DFT results

Formula; Symmetry; Functional; Remark; Result
trigonal La2GeI2; P3m1, #156; r2SCAN+rVV10; -; total magnetic moment per formula unit 0.00 μB
orthorhombic ScZr5GeN2Te; Pmmn, #59; PBEsol; -; total magnetization per formula unit 0.00 μB
Heusler Ni2HfAl; Fm-3m, #225; BEEF-vdW; -; net moment 0.00 μB/formula unit
orthorhombic NaCu2NbS4; Ama2, #40; PBE; -; magnetic moment 0.00 μB per formula unit
orthorhombic MgB2C4; Cmcm, #63; r2SCAN; -; magnetic moment per formula unit 0.00 μB
monoclinic WTeSe; C2/m, #12; rev-vdW-DF2; -; magnetic moment 0.00 μB per formula unit
monoclinic Ca2GdYLi4Pb4; C2/m, #12; r2SCAN; another spin order may be lower; magnetic moment per formula unit 7.10 μB
hexagonal BaCu; P63/mmc, #194; r2SCAN; -; total spin moment per formula unit 0.00 μB
tetragonal Y3Fe2Zn; P4/mmm, #123; optB88-vdW+SOC; another spin order may be lower; net magnetic moment 2.03 μB per formula unit
monoclinic RbCrCl3; C2/c, #15; EV93; not the ground state; magnetic moment 4.00 μB per formula unit
tetragonal Sr2CuNiO3Se; P4/nmm, #129; HSE03; another spin order may be lower; magnetic moment per formula unit 1.27 μB
orthorhombic La2Ni2Cd; Cmmm, #65; r2SCAN+rVV10; -; magnetic moment 0.00 μB/formula unit
Be5CN2; P63mc; HSE06; -; magnetic moment per formula unit 0.00 μB
cubic VWFe4; F-43m, #216; r2SCAN; another spin order may be lower; magnetic moment 9.72 μB per formula unit
orthorhombic As2Se3; Cmcm, #63; r2SCAN; -; net moment 0.00 μB/formula unit
Ba2Pd3; Cmce; r2SCAN; -; net moment per formula unit 0.00 μB
Hf2Ni9Zn; P4/mmm; r2SCAN; -; total spin moment per formula unit 1.30 μB
hexagonal Al3B5C; P-62m, #189; PBE; -; total magnetic moment 0.00 μB per formula unit
La5Ge2Te2; Cmce; r2SCAN+rVV10; -; total spin moment 0.00 μB/formula unit
orthorhombic H2CrO2; Cmc21, #36; vdW-DF-cx; not the ground state; total magnetic moment 4.0 μB per formula unit
trigonal Ru3Bi5; P-3, #147; r2SCAN+rVV10; -; magnetic moment 0.00 μB/formula unit
tetragonal YRuSi; P4/nmm, #129; r2SCAN; -; magnetic moment 0.00 μB/formula unit
orthorhombic Bi2I3Cl3; Fdd2, #43; r2SCAN+rVV10; -; net moment 0.00 μB/formula unit
orthorhombic Sr2MnO3; Immm, #71; LDA; -; magnetic moment 3.37 μB per formula unit
Lu4Y8Fe4GaPb; Immm; r2SCAN; -; total magnetic moment 0.00 μB per formula unit
CoNiO3; R3c; PBEsol; -; total spin moment 0.95 μB per formula unit
orthorhombic LiCo2Ni5; Fmm2, #42; r2SCAN; -; magnetic moment 7.07 μB/formula unit
triclinic NaHfCl14; P1, #1; r2SCAN+rVV10; -; total spin moment per formula unit 1.00 μB
rhombohedral Pd4SiSb7; R3, #146; r2SCAN; -; magnetic moment per formula unit 0.00 μB
cubic ZnS; -; r2SCANh; -; magnetic moment 0.00 μB per formula unit
cubic FeCuAl2; Fm-3m, #225; r2SCAN; -; total magnetic moment 0.00 μB per formula unit
hexagonal Ba3FeN3; P63/m, #176; r2SCAN; -; magnetic moment 0.00 μB per formula unit